With r2SCAN+D4, we obtain for Y6Bi2Se5S7 in Pm, No. 6 a volume of the unit cell of 562.2 Å³ and a number of formula units Z of 1. With hybrid DFT (HSE06), we obtain for Zr6Sc2Si in Immm, No. 71 a volume of the unit cell (18 atoms) of 394.7 Å³. Calculations on Cs2Au2ThSe4 in C2/m, No. 12 with r2SCAN+rVV10 yield a volume of the unit cell of 548.6 Å³, a number of formula units Z of 2 and a volume per atom of 30.48 Å³. Calculations on tetragonal CsO2 in I4/mmm with DFT-PBEsol yield a volume of the unit cell (6 atoms) of 133.5 Å³ and a volume per atom of 22.25 Å³. With r2SCAN+rVV10, we obtain for Ba2Al2GeSi in Imm2, No. 44 a volume of the unit cell (12 atoms) of 329.9 Å³. With PET-OMat-S (machine-learned potential), we obtain for Ti3Pt3PbSi2 in Imm2 a volume of the unit cell (18 atoms) of 330.8 Å³ and a volume per atom of 18.38 Å³. With revTPSS, we obtain for Fe3Rh in I4/mmm, No. 139 a volume of the unit cell (Z = 2) of 94.40 Å³. With DFT (r2SCAN), we obtain for W3CrPt8 in Fmmm, No. 69 a volume of the unit cell of 722.4 Å³ and a number of formula units Z of 4. With BLYP, we obtain for NaCl-type hafnium carbide a volume of the unit cell (8 atoms) of 104.2 Å³ and a volume per atom of 13.02 Å³. With CHGNet 0.3.0 (machine-learned potential), we obtain for YCoO3 in R-3c a volume of the unit cell (hexagonal axes, Z = 6) of 322.1 Å³. With DFT (r2SCAN), we obtain for LaCuGa3 in I-4m2, No. 119 a volume of the unit cell of 190.3 Å³, a number of atoms in the cell of 10 and a volume per atom of 19.03 Å³. Calculations on Pt5Cu3 in P4/mmm, No. 123 with r2SCAN+SOC yield a volume of the unit cell (Z = 1) of 111.3 Å³ and a volume per atom of 13.92 Å³. Calculations on FeCo3PtNi3 in P-4m2, No. 115 with vdW-DF-cx yield a volume of the unit cell (8 atoms) of 89.77 Å³. With PET-MAD-S 1.6+D3(BJ) (machine-learned potential), we obtain for C2Cl4N3P in Cmcm, No. 63 a volume of the unit cell (Z = 4) of 772.2 Å³ and a volume per atom of 19.31 Å³. With hybrid DFT (HSE06), we obtain for ZnS in P63/mmc a volume of the unit cell of 80.60 Å³ and a number of formula units Z of 2. With DFT-PBE, we obtain for TiNbAl4 in F222 a volume of the unit cell of 402.4 Å³, a number of atoms in the cell of 24 and a volume per atom of 16.77 Å³. With r2SCAN+SOC, we obtain for Nb2VAu in P4/mmm a volume of the unit cell of 66.68 Å³, a number of atoms in the cell of 4 and a volume per atom of 16.67 Å³. With DFT (r2SCAN), we obtain for CsSc4Se6 in Pmm2, No. 25 a volume of the unit cell of 311.0 Å³, a number of formula units Z of 1 and a volume per atom of 28.27 Å³. Calculations on TaNb2Mo in Immm, No. 71 with PET-MAD-S 1.6 (machine-learned potential) yield a volume of the unit cell of 140.7 Å³ and a number of atoms in the cell of 8. Calculations on SrDyTlPb in P4mm, No. 99 with DFT (r2SCAN) yield a volume of the unit cell of 119.9 Å³, a number of atoms in the cell of 4 and a volume per atom of 29.97 Å³. Calculations on CaNi4Sb2 in P4_2/mnm, No. 136 with MACE-MPA-0 (machine-learned potential) yield a volume of the unit cell of 230.0 Å³ and a number of formula units Z of 2. Calculations on ZnCd3O4 in P-43m, No. 215 with DFT (LDA) yield a volume of the unit cell of 116.2 Å³ and a number of atoms in the cell of 8. With DFT (r2SCAN), we obtain for YSc3O6 in Pmn2_1, No. 31 a volume of the unit cell of 221.2 Å³ and a number of atoms in the cell of 20. With SevenNet-0 (machine-learned potential), we obtain for Co3Pd5Ni2 in P3m1, No. 156 a volume of the unit cell of 134.1 Å³ and a number of formula units Z of 1.